DFT results

| formula | space group | case | method | remark | result |
|---|---|---|---|---|---|
| tetragonal KAgNi2F6 | P4/mmm | (201) surface plane | r2SCAN+U | - | E_surf 0.72 J m⁻² |
| SrPt2ZnIn | I-4m2 | - | DFT-r2SCAN | - | L* value 75; CIELAB a* 3; b* (CIELAB color) -2; chroma (C*ab) 4 |
| Ra2VBr6 | P21/c | - | r2SCAN+U+rVV10 | - | E_hull 7 meV atom⁻¹; ρ 5.50 g/cm3; ΔEf with SOC -2.064 eV atom⁻¹ |
| monoclinic Ge2TeS3 | C2 | - | HSE06+BSE | - | exciton binding energy (lowest direct state) 0.377 eV |
| monoclinic Ag2Zn(SCN)4 | C2/c | - | DFT-r2SCAN | - | αe 3.08; electron polaron binding energy Ep 72 meV; polaron-renormalized electron effective mass 3.0 m_0; Fröhlich coupling constant α for holes 5.48; binding energy of the hole polaron 126 meV; averaged LO-phonon energy ELO 21 meV |
| tetragonal MgHgCd2Se4 | I-42m | mercury on the cadmium site (Hg(Cd)), in the growth limit that most favours this defect | r2SCAN+rVV10 with HSE06 band edges | - | defect formation energy ΔHD,q (q = +2, EF = EV) 0.60 eV; defect formation energy ΔHD,q (q = +1, EF = EV) 0.42 eV; defect formation energy ΔHD,q (q = 0, EF = EV) 0.08 eV |
| triclinic LiMnHP2O7 | P-1 | - | r2SCAN+U | - | average Bader volume per Li atom 3.9 Å3; average Bader volume per Mn atom 10.1 Å3; average Bader volume per H atom 1.2 Å3; average Bader volume per P atom 2.8 Å3; average Bader volume per O atom 15.3 Å3 |
| NiTeF6 | R-3 | - | r2SCAN+U | - | EFG Vzz (Ni) -0.175 ×10²¹ V/m²; asymmetry parameter η of the Ni EFG tensor 0.03; Ni quadrupolar coupling magnitude 0.685 MHz; highest Ni NQR frequency 0.343 MHz; EFG Vzz (Te) -1.31 ×10²¹ V/m²; asymmetry parameter η of the Te EFG tensor 0.16 |
| tetragonal CaZrZn | I4/mmm | - | DFT-r2SCAN | elastically unstable | ρ 4.36 g/cm3 |
| BaSm2FeTe5 | I4/mcm | - | DFT-r2SCAN | - | mean atomic volume 31.9 Å3/atom |
| monoclinic Ba4AsH5 | C2/m | - | r2SCAN with spin–orbit coupling | - | valence-band spin-splitting energy 0.00 meV; spin-splitting coefficient αVB 0.00 eV Å; spin splitting of the conduction band 0.00 meV; CB spin-splitting coefficient α 0.00 eV Å |
| tetragonal In2SeBr6 | I4/m | - | DFT-HSE06 | - | heat of formation -0.44 eV atom⁻¹ |
| Y3PdAl3Si2 | P-62m | (10-10) surface, 11.8 Å film | DFT-r2SCAN | - | computed band gap Eg 0.00 eV |
| tetragonal IrPd4Zn5 | P4/mmm | Ir-193 Moessbauer spectrometry | DFT-r2SCAN | - | chemical isomer shift of Ir relative to iridium metal -1.25 mm/s |
| VCo6Al5 | Cmmm | - | r2SCAN with spin–orbit coupling | - | magnetocrystalline anisotropy constant 0.038 MJ/m³; MCA energy 0.0055 meV per magnetic atom |
| tetragonal Rb2RhF5 | P4/mmm | - | DFT-r2SCAN | - | electron density-of-states effective mass 3.2 m_0; 300 K effective density of conduction-band states NC 1.5e+20 cm^-3; CB1–CB2 separation 1.93 eV; effective mass (holes) 14 m_0; valence-band density-of-states effective mass 21 m_0; Nv at 300 K 2.3e+21 cm^-3 |